Simulation summary

[PBE] Li₈PbO₆ [R3̄]: unit-cell volume (hexagonal axes, 45 atoms) = 428.9 Å³
[optB86b-vdW] Gd₅Si₃ [P6₃/mcm]: unit cell volume (16 atoms) = 399.7 Å³
[r2SCAN+rVV10] Cs₄US₅ [I4]: volume of the unit cell = 714.6 Å³, number of atoms in the cell = 20
[PBE+D3(BJ)] Cs5RbO6 [Imm2]: unit cell volume = 618.3 Å³, number of atoms in the cell = 24
[MACE-MPA-0 (machine-learned potential)] Sn₃Ge₂C₃ [R3m]: volume of the conventional unit cell (hexagonal axes, 24 atoms) = 425.1 Å³
[PBE+U] Ca3ScFeO6 [R-3c]: cell volume V (hexagonal axes) = 825.0 Å³, number of atoms in the cell = 66, volume per atom = 12.50 Å³
[r2SCAN] LuAlTa₂O₈ [Cmmm]: unit cell volume (24 atoms) = 276.2 Å³, volume per atom = 11.51 Å³
[MACE-MPA-0 (machine-learned potential)] YInAl₂O₆ [R32]: cell volume (hexagonal axes) = 311.4 Å³, number of formula units Z = 3
[EAM (force field)] Ag₁₀PtAu [Fmmm]: volume of the conventional unit cell (Z = 4) = 798.7 Å³
[SevenNet-l3i5 (machine-learned potential)] CaGaAsO [P6₃mc]: unit cell volume = 153.5 Å³, number of formula units Z = 2
[PET-OMat-S (machine-learned potential)] Zr2TiCu2In3 [Amm2]: volume of the conventional unit cell = 306.5 Å³, number of atoms in the cell = 16
[rVV10] CrRh₃ [Pm3̄m]: cell volume V (Z = 1) = 55.75 Å³
[r2SCAN] Mg₄Au₃Cu [R3̄m]: cell volume (hexagonal axes, 24 atoms) = 407.0 Å³
[r2SCAN] Ca₂YAu₂ [P4/mbm]: cell volume (Z = 2) = 264.3 Å³
[r2SCAN] Pt2AgB [R-3m]: unit cell volume (hexagonal axes) = 172.7 Å³, number of atoms in the cell = 12, volume per atom = 14.39 Å³
[rev-vdW-DF2] CdSnS₂ [P4mm]: conventional cell volume = 97.55 Å³, number of atoms in the cell = 4
[vdW-DF3-opt1] C3ClN [P21/m]: unit cell volume (10 atoms) = 164.0 Å³
[PBEsol] ZnTeO₄ [P2/c]: volume of the conventional unit cell (Z = 2) = 134.7 Å³, volume per atom = 11.22 Å³
[BEEF-vdW] CaAsPN₄ [Cc]: cell volume V (28 atoms) = 366.1 Å³, volume per atom = 13.08 Å³
[HSE06] CaSiAs₂ [I4̄2d]: conventional cell volume = 386.5 Å³, number of atoms in the cell = 16
[r2SCAN] Y₁₂Co₆Sb [Im3̄]: volume of the conventional unit cell (Z = 2) = 920.7 Å³
[r2SCAN] Li₅NbO₅ [C2/m]: unit cell volume = 213.0 Å³, number of atoms in the cell = 22, volume per atom = 9.680 Å³
[PBEsol] WGe [P6̄m2]: unit cell volume (Z = 1) = 31.26 Å³
[r2SCAN] Zr₂Zn₃Al [R3̄m]: cell volume V (hexagonal axes) = 302.4 Å³, number of formula units Z = 3